Simulation summary

Cs2Au2TiTe4 (space group #21) by r2SCAN+rVV10 -> calculated smallest direct gap 1.41 eV, calculated E_gap with SO coupling 0.93 eV